Calculated properties

r²SCAN run on Nd3Si2O8Cl in Pnma finished: cell volume V (56 atoms) = 822.6 Å³
PET-OMAD-S (machine-learned potential) run on tetragonal Al3Pt2Rh in P4/mmm finished: cell volume = 83.37 Å³, number of formula units Z = 1
vdW-DF3-opt1 run on C2N2 in Pbca finished: cell volume (Z = 4) = 245.1 Å³
r²SCAN+U run on NaFeAs2O7 in P21/c finished: conventional cell volume (Z = 4) = 566.7 Å³
SOGGA11 run on La2AuZnGe2 in P-6m2 finished: unit cell volume (6 atoms) = 146.3 Å³, volume per atom = 24.39 Å³
HISS run on Pb3SnS3Se in R3m finished: unit cell volume (hexagonal axes, Z = 3) = 636.5 Å³
rVV10 run on rhombohedral sulphur finished: unit-cell volume (hexagonal axes) = 418.7 Å³, number of atoms in the cell = 18
GGA-PBEsol run on tetragonal Sn2Cu2Y in P4/nmm finished: cell volume V = 197.6 Å³, number of formula units Z = 2
SevenNet-0 (machine-learned potential) run on Mn2Fe in C2/m finished: unit cell volume (Z = 4) = 128.4 Å³, volume per atom = 10.70 Å³
r²SCAN run on orthorhombic NiZrSc in Pnma finished: volume of the conventional unit cell = 225.8 Å³, number of formula units Z = 4
r²SCANh run on monoclinic Li7CoO16 in C2/m finished: unit cell volume = 418.1 Å³, number of atoms in the cell = 48
r²SCAN run on monoclinic PuTh2Na3N6 in C2/m finished: unit-cell volume = 381.6 Å³, number of atoms in the cell = 24, volume per atom = 15.90 Å³